First-principles data

[MS2] NbCo₃Ge₂ (P6₃/mmc): electronic density of states near the Fermi level (within about 0.4 eV) = 0.502 states/eV per atom, spin polarisation in the vicinity of the Fermi level = 51.31 %, max. atomic spin moment ms = 0.690 Bohr magnetons
[PET-OMAD-S (machine-learned potential)] Pb3Au2Hg2Sb4 (P-3m1): formation energy from the elements = 0.01 eV per atom
[r2SCAN] Ge₅C (P6̄m2): lowest zone-center optical phonon frequency (negative if imaginary) = 45.77 cm⁻¹
[r2SCAN] ThAu₂In (Fm3̄m), 197Au Mössbauer parameters: ΔEQ(Au) = 0.00 mm/s
[r2SCAN] Ca₂Ir₂Ge₂C (C2/m): density of states at the Fermi level with spin-orbit coupling = 0.44 per eV per atom
[r²SCAN+rVV10] NaBaTaSe4 (P21/m): formation energy from the elements = -1.42 eV per atom
[r²SCAN+U] VO2 (C2/m): V–O nearest-neighbor distance = 1.75 angstrom
[r2SCAN] TiTaO₄ (Cmmm): largest local moment = 0.49 Bohr magnetons, magnetization = 0.15 T, absolute spin polarisation at the Fermi level = 73 %, magnetic energy difference ΔE = E_other − EFM (lowest-energy other order) = 24 meV per magnetic atom
[HSEsol] SrCu₃Ge₄O₁₂ (Im3̄), biaxial ε∥ = +2%, (001) plane: max. atomic spin moment ms = 0.737 Bohr magnetons
[r²SCAN+rVV10] ordered Mg₀.₅Cd₀.₅SiAs₂ (I4̄): compression modulus = 69 GPa
[r²SCAN+rVV10] C₆H₁₆Cl₂CuN₈O₂S₂ (P2₁/c): H–Cl nearest-neighbor distance = 2.13 angstrom
[r²SCAN+rVV10] TlLaP₂Se₆ (P2₁/c): Vzz at the Tl nucleus = 6.25 ×10²¹ V/m², thallium electric field gradient (EFG) asymmetry parameter = 0.40, Vzz at the La nucleus = 3.01 ×10²¹ V/m², lanthanum electric field gradient (EFG) asymmetry parameter = 0.69, absolute value of the nuclear quadrupole coupling constant of lanthanum = 15.0 MHz, highest ν_NQR(La) = 3.06 MHz
[r2SCAN] RbNaTeCl₆ (P312), ε_[11̄00] = -1.2%, uniaxial (remark: without LO-TO splitting): highest-frequency Γ mode without LO–TO splitting = 278 cm⁻¹
[r2SCAN] AgGaP₂O₇ (P2₁/c): me* at 8° from [101] = 0.48 m_0, [101̄]-direction electron mass = 0.52 m_0, me* along b = 0.52 m_0
[r²SCAN+rVV10] C14H12CaN2O10 (P-1): mean atomic volume = 10.6 Å^3/atom
[r2SCAN] Sr₃Ir₄Ga₂ (C2/m): nearest-neighbour spacing d(Ir–Ir) = 2.48 angstrom, Ir–Ga nearest-neighbor distance = 2.54 angstrom, Sr–Ir nearest-neighbor distance = 2.97 angstrom
[PBEsol] NaLi2Ba3SbBi2 (Amm2): mean atomic volume = 33.3 Å^3/atom
[SevenNet-l3i5 (machine-learned potential)] BaScHg₂Al₂ (P3̄m1): compression modulus = 50 GPa
[r²SCAN+rVV10] C₂₂H₂₆CdN₄O₆ (C2): in-plane electron mass = 1.7 m_0, density of states effective mass for electrons = 3.5 m_0, 300 K effective density of conduction-band states NC = 1.6e+20 cm^-3, splitting between the lowest and second-lowest conduction bands = 0.19 eV, hole effective mass mh* = 7.9 m_0, mh* (∥ layers) = 5.3 m_0
[r²SCAN shifted to the HSE06 gap] huntite-type NdGa₃(BO₃)₄ (remark: 4f levels left out): direct absorption onset at α = 1 μm⁻¹ = 7.01 eV, calculated absorption onset energy minus bandgap = 0.37 eV, direct absorption onset at α = 10 μm⁻¹ = 7.69 eV, direct contribution to the absorption coefficient at 589 nm = 0.00 per μm, theoretical maximum power conversion efficiency of a 0.5 μm thick solar cell from direct absorption = 0.0 %
[r2SCAN] Li₂Ti₂O₅ (C2/m): hole mass mh at 7 degrees from [101] = 1.1 m_0, b-axis hole mass mh,b = 7.6 m_0, effective mass of holes at 28° to the c-axis = 8.2 m_0
[r²SCAN + SOC] SmMgGa (P6̄2m) (remark: The undoped crystal's own electrons and holes change the coefficient by 10 μV/K or more up to 10²⁰ per cm³ at 300 K, up to 10²¹ at 600 K and up to 10²¹ at 900 K, and the second set's often at heavier doping and lower temperature too. Those values, of which some even have their sign reversed, hang on the overlap, and on giving electrons and holes the same relaxation time. r2SCAN can close a real gap. In the DFT code and without spin-orbit coupling, HSE06 gives these bands no gap): Sa (undoped, 300 K) = -14 μV/K, Sa (undoped, 600 K) = -37 μV/K, Sa (undoped, 900 K) = -54 μV/K, Seebeck coefficient Sc of the undoped material at 300 K = -34 μV/K, Seebeck coefficient Sc of the undoped material at 600 K = -37 μV/K, Seebeck coefficient Sc of the undoped material at 900 K = -22 μV/K
[r2SCAN] La₂Mo₂C₃ (C2/m): N_5d(EF) of La in states/(eV·La atom) = 0.27, N_4f(EF) of La in states/(eV·La atom) = 0.070, N_4d(EF) of Mo in states/(eV·Mo atom) = 0.53, N_2p(EF) of C in states/(eV·C atom) = 0.12
[r²SCAN + SOC] CsBiGeS4 (P21/c): r2SCAN Eg w/ SOC = 1.76 eV [experiment: CsBiGeS4 (monoclinic): band gap 2.28 eV]
[r²SCAN+rVV10] MgCr₂Te₄ (Fd3̄m): size of the spin moment per chromium atom with spin-orbit interaction included = 3.17 Bohr magnetons, net spin magnetisation including spin-orbit coupling = 6.02 μB per formula unit
[r2SCAN] ordered ZnTe₀.₁₂₅Se₀.₈₇₅ (F4̄3m): Froehlich coupling parameter of the electron polaron = 0.364, polaron binding energy for electrons = 11 meV, effective mass of the electron polaron = 0.13 m_0, αh = 0.795, binding energy of the hole polaron = 24 meV, hole polaron effective mass = 0.77 m_0
[r²SCAN+D3(BJ)] C₃H₆N₁₀O₃ (P1) (remark: doubtful): average electron effective mass = 6.09 m_0
[r²SCAN+rVV10] cubic BaSe(100)/cubic Mg₂Sn(110) stack, coincidence cell 2: work of separation = 0.485 J/m2, minimum atom–atom distance between film and substrate = 2.75 angstrom, interfacial dipole = -1.26 eV
[PBEsol] ScZrRuCo (F4̄3m), cell parameters taken from ScZrRuIr: lowest zone-center optical phonon frequency (negative if imaginary) = 157.0 cm⁻¹
[PBEsol] KVCl₆ (R3̄) (remark: doubtful): directionally averaged hole effective mass (harmonic mean) = 1.993 m_0
[PET-OMat-S (machine-learned potential)] Cu₃Pt (R3̄m), cell parameters taken from Cu₃Ni (remark: without LO-TO splitting): highest-frequency Γ mode without LO–TO splitting = 314 cm⁻¹
[r2SCAN] NiPd₄Al₅ (P4/mmm): elastic constant C11 = 220 GPa, elastic constant C12 = 144 GPa, elastic constant C13 = 153 GPa, elastic constant C33 = 213 GPa, elastic constant C44 = 98.2 GPa, elastic constant C66 = 95.5 GPa